Within DFT (r2SCAN), a random solid solution of MgxMn1−xCuSb (x = 0.25) (space group F-43m, no. 216) is found to have an alloy formation energy relative to the end members of 1.9 meV atom⁻¹, a symmetric Margules parameter W of 0.031 eV per shared site, a ρ of 6.78 g/cm3 and a departure of the cell volume from Vegard's law (positive if larger) of -0.1 %.

HfNa2Se3 (space group C2/m, no. 12) was studied in r²SCAN+rVV10, where its magnetization M equals 0.0 Bohr magnetons per atom.

Within r²SCAN+U shifted to the HSE06 gap, CoLi3NaO6Te (space group C2, no. 5) is found to have a photon energy at which the direct absorption coefficient reaches 1 μm⁻¹ of 4.63 eV, a calculated absorption edge offset above E_g of 0.77 eV, a photon energy at which the direct absorption coefficient reaches 10 μm⁻¹ of 5.43 eV, an optical absorption coefficient for vertical transitions at a wavelength of 589 nm of 0.00 per μm and an ideal solar cell efficiency η (thickness L = 0.5 μm, direct absorption) of 0.0 %.

The (101) face of Fe2MnNi3 (space group P4/mmm, no. 123) (slab thickness = 7.2 Å) was studied in DFT (r2SCAN) (remark: doubtful), where its electron work function equals 4.3 eV.

Within r²SCAN+rVV10, C13H19NO6 (space group P21) is found to have an average Bader charge of C of 0.53 e, an average Bader charge of H of 0.08 e, an average Bader charge of O of -1.20 e and an average Bader charge of N of -1.26 e.

Within HSEsol, GeLi2O3 (space group Cmc21, no. 36) is found to have a shear modulus of a randomly oriented polycrystal of 45.4 GPa, an E (polycrystalline average) of 114 GPa, an aggregate Poisson's ratio of 0.252, an elastic stiffness coefficient c11 of 138 GPa, an elastic stiffness coefficient c12 of 47.3 GPa and an elastic stiffness coefficient c13 of 50.1 GPa.

Within r²SCAN+rVV10, K2Te2Zn (space group Ibam, no. 72) is found to have a one-dimensional rms displacement of K atoms at 298 K of 0.165 angstrom, a one-dimensional rms displacement of Zn atoms at 298 K of 0.139 angstrom and a one-dimensional rms displacement of Te atoms at 298 K of 0.141 angstrom.

Within HISS, In6S3Se (space group Pm, no. 6) is found to have a density of states within about 0.4 eV of the Fermi energy of 0.132 states/eV per atom and a mixing enthalpy with respect to R-3m In3Se2 and R-3m In3S2 of 2.194 meV atom⁻¹.

Within r²SCAN+rVV10, SrSn2As2 (0001) [R-3m]/ScF3 (110) [Pm-3m] (remark: this method failed a lab check: work of separation) is found to have a work of separation (WoS) of 0.238 J/m^2.

Within DFT (PBEsol), AtCd2P (space group I-42d, no. 122) (remark: doubtful) is found to have a one-third of the trace of the high-frequency dielectric tensor of 8.638 and a polarization-averaged long-wavelength refractive index of 2.939.

When ZnSe (F-43m) is measured, the formation enthalpy is -163 kJ/mol (298 K). 4H-ZnSe (space group P63mc) was studied in DFT (r2SCAN), where its formation enthalpy equals -0.8 eV/atom.

Within DFT (r2SCAN), Al7Au3Nd (space group R-3c, no. 167) is found to have an absorption cross section per unit volume of a small sphere in water from 400 to 700 nm of 10 μm²/μm³ and an absorption cross section per unit volume of a small sphere in water from 700 to 1350 nm of 3.3 μm²/μm³.

AlBeGaTe4 (space group P1, no. 1) (2/2 superlattice) was studied in BEEF-vdW, where its formation enthalpy equals -0.4 eV/atom.

Within DFT (r2SCAN), YTi4N6 (space group Cmcm) is found to have a formation enthalpy of -1.8 eV/atom.

Within r²SCAN with HSE06 band edges, interstitial scandium in O4ScTa (space group Pnc2, no. 30) (remark: further charges may be stable) is found to have a luminescence band width at room temperature for capture of a hole by the defect with charge +2 of 0.51 eV.

AgMnInS3 (space group P1) (-1% biaxial strain in the (001) plane) was studied in DFT (r2SCAN), where its frequency of the highest optical mode at Γ in the computed cell equals 342.6 1/cm, its max. atomic spin moment m_s equals 4.274 μB, its strain energy E_s equals 1.187 meV atom⁻¹ and its mean biaxial stress (tension positive) equals -0.802 GPa.

MgRu3Ta2 (space group P4/mmm, no. 123) was studied in DFT (r2SCAN), where its EFG V_zz (Mg) equals -0.20 ×10²¹ V/m², its Mg quadrupolar asymmetry parameter η_Q equals 0.00, its abs(C_Q) for Mg equals 0.966 MHz, its highest zero-field quadrupole resonance frequency of the Mg nuclei equals 0.290 MHz, its EFG V_zz (Ta) equals 8.26 ×10²¹ V/m² and its Ta quadrupolar asymmetry parameter η_Q equals 0.00.

Within r²SCAN + SOC, Cu5Ni4 (space group I4/mmm, no. 139) is found to have an orbital moment of Ni for c-axis magnetisation of 0.039 μB and a Ni orbital moment for magnetization along [1 −1 0] of 0.040 μB.

Within DFT (r2SCAN), NaBaH3 (space group Pnma) is found to have a formation enthalpy of -0.5 eV/atom.

Na3Pu3S8V (space group R-3m, no. 166) was studied in hybrid DFT (HSE06), where its calculated spin-resolved band gap (one channel) equals 3.41 eV.

Within hybrid DFT (HSE06), CGaZr3 (space group Pm-3m, no. 221) is found to have an incompressibility of 148 GPa.

Within r²SCAN+rVV10, amorphous Si94Zr6 oxide (remark: a learned potential made the glass) is found to have a harmonic vibrational heat capacity per unit mass at 100 K of 0.252 J/(g K), a harmonic vibrational heat capacity per unit mass at 150 K of 0.394 J/(g K), a harmonic vibrational heat capacity per unit mass at 200 K of 0.514 J/(g K), a harmonic vibrational heat capacity per unit mass at 250 K of 0.614 J/(g K), a harmonic vibrational heat capacity per unit mass at room temperature of 0.700 J/(g K) and a harmonic vibrational heat capacity per unit mass at 400 K of 0.830 J/(g K).

Within DFT (r2SCAN), the La 3d level in LaNb7O19 (space group P321, no. 150) (reference: fcc lanthanum, in space group 225) is found to have an initial-state component of the XPS chemical shift of -2.93 eV.

Within DFT (r2SCAN), ClNU (space group P4/nmm, no. 129) is found to have an average Bader charge of U of 2.30 e, an average Bader charge of N of -1.55 e and an average Bader charge of Cl of -0.75 e.

Within DFT (r2SCAN), Al5P3S3 (space group Pmm2, no. 25) is found to have an elastic shear modulus of 33.9 GPa, a Young's modulus of 85.4 GPa, a Poisson's ratio ν of 0.26, a ρ of 2.29 g/cm3, a bulk modulus of elasticity of 59.6 GPa and a universal anisotropic index of 1.1.

BiNNd2 (space group P4/nmm, no. 129) was studied in r²SCAN+rVV10, where its elastic modulus c11 equals 114 GPa, its elastic modulus c12 equals 90.3 GPa, its elastic modulus c13 equals 24.5 GPa, its elastic modulus c33 equals 126 GPa, its elastic modulus c44 equals 12.8 GPa and its elastic modulus c66 equals 75.5 GPa.

H6N2Se4Zn (space group P21, no. 4) was studied in HSE06 + SOC, where its 900 K conductivity-to-relaxation-time ratio (undoped) equals 0.00018 ×10¹⁸ per Ω m s.

Within DFT (r2SCAN), Sr8Mn2PtN8 (space group C2/m) is found to have an elastic modulus c11 of 100 GPa, an elastic modulus c12 of 40.0 GPa, an elastic modulus c13 of 45.8 GPa, an elastic modulus c22 of 146 GPa, an elastic modulus c23 of 39.5 GPa and an elastic modulus c33 of 123 GPa.

GePt3 (space group Imma, no. 74) was studied in DFT (r2SCAN), where its unscreened free-electron (Drude) plasma energy equals 1.80 eV, its lowest bulk plasmon energy equals 21.37 eV, its α_s (opaque sample) equals 42 %, its fraction of daylight transmitted by a 10-nm-thick film equals 13 %, its energy width ΔE of the hyperbolic window equals 0.00 eV and its average imaginary part of the interband relative permittivity (800–2500 nm) equals 34.

TiPdSi (space group P-62m) was studied in DFT (PBEsol), where its elastic stiffness coefficient c33 equals 243.0 GPa, its elastic stiffness coefficient c44 equals 112.8 GPa, its Hill-averaged Poisson ratio equals 0.291, its longitudinal sound speed in the polycrystalline material equals 6.559 km/s, its transverse sound velocity v_t of the polycrystalline aggregate equals 3.563 km/s and its Debye temperature from elastic wave velocities equals 485.4 K.

Within DFT (r2SCAN), CaO8Ti2W (space group C2/m, no. 12) is found to have a hole Fröhlich parameter α_h of 3.84, a polaron binding energy E_p (holes) of 288 meV, a h⁺ polaron eff. mass of 5.2 m₀ and an average energy of the polar longitudinal-optic modes of 71 meV.

Within DFT (r2SCAN), CuGa6Zn2 (space group R3, no. 146) is found to have an energy width ΔE of the hyperbolic window of 0.00 eV and an average imaginary part of the interband relative permittivity (800–2500 nm) of 116.